First-principles data

At the r²SCAN level, Sc2HfZrTi4Sb4 (space group Amm2) shows a mean separation ⟨d⟩ between zirconium and its 5 closest neighbors of 2.921 angstrom.